First-principles data

| Formula | Symmetry | Functional | Remark | Result |
|---|---|---|---|---|
| Co2Zn3Si | Fd-3m | HSE06 | - | maximum magnitude of the atomic-sphere moment μ(Co) 1.01 Bohr magnetons |
| Rb₂CoBr₅ | Pmmm | HSE06 | - | maximum magnitude of the atomic-sphere moment μ(Co) 2.34 Bohr magnetons; maximum magnitude of the atomic-sphere moment μ(Br) 0.10 Bohr magnetons |
| K₃HoOs₂O₉ | P3̄m1 | HSE06 | 4f moments left out | maximum magnitude of the atomic-sphere moment μ(Os) 0.69 Bohr magnetons |
| double perovskite Ba₂MnReO₆ | - | HSE06 | - | maximum magnitude of the atomic-sphere moment μ(Mn) 4.23 Bohr magnetons; maximum magnitude of the atomic-sphere moment μ(Re) 0.40 Bohr magnetons |
| CeOs₄B₄ | P4₂/n | HSE06 | - | maximum magnitude of the atomic-sphere moment μ(Ce) 0.87 Bohr magnetons |
| RbPb2UBr8 | P2/m | HSE06 | - | maximum magnitude of the atomic-sphere moment μ(U) 2.78 Bohr magnetons |
| Sr₂CaCu₂O₄Cl₂ | I4/mmm | HSE06 | - | maximum magnitude of the atomic-sphere moment μ(Cu) 0.66 Bohr magnetons |
| HfNbTe4 | P-3m1 | HSE06 | - | maximum magnitude of the atomic-sphere moment μ(Nb) 0.62 Bohr magnetons |
| CuZn₁₁Mo₁₂O₄₈ | P1 | HSE06 | - | maximum magnitude of the atomic-sphere moment μ(Cu) 0.77 Bohr magnetons |
| CoSeO4·5H2O | P-1 | HSE06 | - | maximum magnitude of the atomic-sphere moment μ(Co) 2.65 Bohr magnetons |
| KAgRu2O8 | C2/m | HSE06 | - | maximum magnitude of the atomic-sphere moment μ(Ru) 0.38 Bohr magnetons; maximum magnitude of the atomic-sphere moment μ(O) 0.14 Bohr magnetons |
| MgW₄O₁₂ | P1 | HSE06 | - | maximum magnitude of the atomic-sphere moment μ(W) 0.34 Bohr magnetons |
| Mg2SnVO6 | P1 | HSE06 | - | maximum magnitude of the atomic-sphere moment μ(V) 0.77 Bohr magnetons |
| CuMnBr₄ | P2 | HSE06 | - | maximum magnitude of the atomic-sphere moment μ(Mn) 4.51 Bohr magnetons; maximum magnitude of the atomic-sphere moment μ(Cu) 0.59 Bohr magnetons |
| Ag₂PdIrF₈ | P1̄ | HSE06 | - | maximum magnitude of the atomic-sphere moment μ(Ir) 0.52 Bohr magnetons |
| Na3Li3Mn2(CO3)2(PO4)2 | P1 | HSE06 | - | maximum magnitude of the atomic-sphere moment μ(Mn) 4.21 Bohr magnetons |
| NaV₃O₇ | C2 | HSE06 | - | maximum magnitude of the atomic-sphere moment μ(V) 1.49 Bohr magnetons |
| C₉H₁₀Cl₂CuN₂ | P1̄ | HSE06 | - | maximum magnitude of the atomic-sphere moment μ(Cu) 0.68 Bohr magnetons |
| Tl2Cu3CrF12 | C2/m | HSE06 | - | maximum magnitude of the atomic-sphere moment μ(Cr) 2.39 Bohr magnetons; maximum magnitude of the atomic-sphere moment μ(Cu) 1.08 Bohr magnetons; maximum magnitude of the atomic-sphere moment μ(F) 0.14 Bohr magnetons |
| Nd₄V₅Si₄O₂₂ | P1̄ | HSE06 | 4f moments left out | maximum magnitude of the atomic-sphere moment μ(V) 1.53 Bohr magnetons |
| Cs₃RbCd₂F₉ | P3̄m1 | HSE06 | - | maximum magnitude of the atomic-sphere moment μ(Cd) 0.11 Bohr magnetons; maximum magnitude of the atomic-sphere moment μ(F) 0.10 Bohr magnetons |
| MnIn₂GeO₆ | R3 | HSE06 | - | maximum magnitude of the atomic-sphere moment μ(Mn) 4.16 Bohr magnetons |
| Mg₂V₄O₉ | C2/c | HSE06 | - | maximum magnitude of the atomic-sphere moment μ(V) 1.40 Bohr magnetons |
| Ti₁₉O₃₀ | P1 | HSE06 | - | maximum magnitude of the atomic-sphere moment μ(Ti) 0.66 Bohr magnetons |